DFT results

## Na2Cu2MgSi2Se6 [C2, no. 5]
derived from HSE06, and from the study of doping limits (r²SCAN+rVV10, against HSE06's band edges) results
span between the two doping limits: 0.57 eV

## Cu2Ga3Al3TeS9 [P1, no. 1]
derived from HSE06, and from the study of doping limits (r²SCAN, against HSE06's band edges) results
span between the two doping limits: 0.63 eV